Formula, Symmetry, Functional, Result
RhAs2, P21/c, DFT (r2SCAN), Rh–As nearest-neighbor distance 2.42 Å; distance between nearest arsenic atoms 2.46 Å
BaAl2Ge2O8, P21/c, DFT (r2SCAN), Al–O nearest-neighbor distance 1.73 Å; Ge–O nearest-neighbor distance 1.73 Å; Ba–O nearest-neighbor distance 2.75 Å